DFT results

We ran optB88-vdW on IrCuAl2 [#123] and found that its conventional cell volume (4 atoms) is 54.12 Å³. We ran r2SCAN+rVV10 on C8H10K2O10 [P21/c] and found that its conventional cell volume (Z = 2) is 575.4 Å³ and its volume per atom is 9.590 Å³. When Ir4Pt2NiPdSi8 [#8] is calculated with PET-OMat-S (machine-learned potential), the conventional cell volume is 464.6 Å³ and the number of atoms in the cell is 32. We ran DFT-r2SCAN on Mo2NiCo [#156] and found that its conventional cell volume (4 atoms) is 53.72 Å³. When Sr3Ga2O6 [#139] is calculated with DFT-r2SCAN, the conventional cell volume (Z = 2) is 299.9 Å³. When In2AlP2As [#156] is calculated with SevenNet-0 (machine-learned potential), the conventional cell volume (6 atoms) is 152.3 Å³. When RhAu2Zn4 [#139] is calculated with DFT-r2SCAN, the conventional cell volume is 224.2 Å³ and the number of formula units Z is 2. When AgC6 [#191] is calculated with DFT-PBE, the conventional cell volume (Z = 1) is 102.2 Å³. We ran DFT-HSE06 on La5SbP4 [#71] and found that its conventional cell volume is 580.8 Å³ and its number of formula units Z is 2. We ran optB86b-vdW on La2O3 [#60] and found that its conventional cell volume is 341.6 Å³, its number of atoms in the cell is 20 and its volume per atom is 17.08 Å³. When C4H7BrINTe2 [#9] is calculated with DFT-r2SCAN, the conventional cell volume (Z = 4) is 1071 Å³. We ran DFT-r2SCAN on Ag4RuO5 [P2/c] and found that its conventional cell volume is 561.2 Å³ and its number of atoms in the cell is 40. We ran DFT-r2SCAN on RuCo2Si6 [#164] and found that its conventional cell volume is 119.3 Å³ and its number of atoms in the cell is 9. We ran r2SCAN+rVV10 on CsRb2TlRe4Te10 [R3] and found that its conventional cell volume (hexagonal axes, Z = 9) is 5894 Å³. We ran DFT-PBEsol on SnAs2Se4 [#119] and found that its conventional cell volume (Z = 2) is 334.2 Å³. We ran DFT-r2SCAN on Mg2In2Sn3 [#65] and found that its conventional cell volume (Z = 2) is 351.0 Å³. When MgAl2O4 [#63] is calculated with DFT-r2SCAN, the conventional cell volume is 237.6 Å³ and the number of formula units Z is 4. When Lu2Zn17 [#166] is calculated with DFT-r2SCAN, the conventional cell volume (hexagonal axes) is 867.8 Å³ and the number of formula units Z is 3. When Ta2Re4Mo [C2/m] is calculated with r2SCAN-L, the conventional cell volume is 221.9 Å³ and the number of atoms in the cell is 14. When CuFeSe2 [#111] is calculated with BEEF-vdW, the conventional cell volume is 178.2 Å³ and the number of atoms in the cell is 8. When Y3Au3Sb4 [I-43d] is calculated with DFT-PBE, the conventional cell volume is 984.8 Å³ and the number of formula units Z is 4. We ran DFT-PBEsol on NaTaNi2Sb2 [#160] and found that its conventional cell volume (hexagonal axes) is 329.2 Å³ and its number of atoms in the cell is 18. We ran r2SCAN+rVV10 on Ti3C2Ga [#194] and found that its conventional cell volume (Z = 2) is 149.2 Å³. When ScNbB2 [#31] is calculated with DFT-r2SCAN, the conventional cell volume (Z = 2) is 97.61 Å³. When K3Sn2O3Br [#164] is calculated with r2SCAN+rVV10, the conventional cell volume is 212.7 Å³ and the number of formula units Z is 1. When TaW2N3 [#187] is calculated with PET-MAD-S 1.6 (machine-learned potential), the conventional cell volume is 62.06 Å³, the number of formula units Z is 1 and the volume per atom is 10.34 Å³. When β-Y2Si2O7 [#12] is calculated with r2SCAN+D3(BJ), the conventional cell volume (Z = 2) is 284.6 Å³. When Ni2TlSe2 [#139] is calculated with DFT-PBEsol, the conventional cell volume (Z = 2) is 190.6 Å³ and the volume per atom is 19.06 Å³. When Te [#76] is calculated with r2SCAN+D3(BJ), the conventional cell volume is 139.9 Å³ and the number of atoms in the cell is 4. When Cu2CoO2F [P-3m1] is calculated with PBE+U, the conventional cell volume (12 atoms) is 125.4 Å³ and the volume per atom is 10.45 Å³. We ran DFT-r2SCAN on Ta10IrPd [#2] and found that its conventional cell volume is 208.0 Å³ and its number of formula units Z is 1. We ran r2SCAN+rVV10 on β-SnSe [Cmcm] and found that its conventional cell volume (Z = 4) is 211.9 Å³.